Simulation summary

DFT-HSE06 run on orthorhombic F6 Rh1 Sr1 Tl1 [#74] finished: calculated least direct gap = 3.22 eV, calculated band gap with spin-orbit coupling = 3.07 eV, calculated least direct gap with spin-orbit coupling = 3.23 eV
DFT-HSE06 run on monoclinic F11 Hg2 Ta2 [#15] finished: calculated least direct gap = 1.48 eV, calculated band gap with spin-orbit coupling = 1.51 eV, calculated least direct gap with spin-orbit coupling = 1.51 eV
r2SCAN+U run on CaV4O9 [P4/n] finished: calculated least direct gap = 2.33 eV
DFT-HSE06 run on trigonal Ba3 O9 Ru2 Zn1 [#164] finished: calculated least direct gap = 2.61 eV
DFT-HSE06 run on monoclinic Ca2 Mn3 O12 Sr2 Ti1 [#6] finished: calculated least direct gap = 2.10 eV
DFT-HSE06 run on tetragonal Cu1 Ga1 Mg2 Se4 [#82] finished: calculated least direct gap = 2.21 eV, calculated band gap with spin-orbit coupling = 2.13 eV
DFT-HSE06 run on monoclinic Br1 H1 Mn1 O1 [#12] finished: calculated least direct gap = 4.38 eV
DFT-HSE06 run on orthorhombic K2 Mo1 S4 [#62] finished: calculated least direct gap = 2.09 eV, calculated band gap with spin-orbit coupling = 2.09 eV
DFT-r2SCAN run on monoclinic Cu1 H2 O8 S2 [#14] finished: calculated least direct gap = 1.43 eV
DFT-HSE06 run on monoclinic At1 Br2 Y2 [#12] finished: calculated least direct gap = 1.22 eV, calculated band gap with spin-orbit coupling = 1.01 eV, calculated least direct gap with spin-orbit coupling = 1.22 eV
HSE06+D3 run on monoclinic P1 Sb3 Se6 [#11] finished: calculated least direct gap = 0.26 eV, calculated band gap with spin-orbit coupling = 0.17 eV, density = 5.64 g/cm³, energy above competing phases = 95 meV/atom
DFT-HSE06 run on LiTlHgF4 [P21/m] finished: calculated least direct gap = 3.64 eV, calculated band gap with spin-orbit coupling = 3.44 eV, calculated least direct gap with spin-orbit coupling = 3.61 eV